- Na₂Sr₂PbO₅ (sodium strontium lead oxide) (C2): r²SCAN ΔH_f -2.06 eV atom⁻¹
- rhombohedral GeTe, (0001)-plane biaxial strain: +1.5%, cell clamped out of plane: rSCAN strain energy 3.904 meV atom⁻¹, average in-plane normal stress (+ tensile, − compressive) 1.579 GPa